Crystal, Space group, Functional, Co 3d contribution to N(EF) in states per eV per Co atom, Ni 3d contribution to N(EF) in states per eV per Ni atom, Rh 4d contribution to N(EF) in states per eV per Rh atom
CoNi5Rh4, C2/m, r²SCAN, 0.66, 0.81, 0.80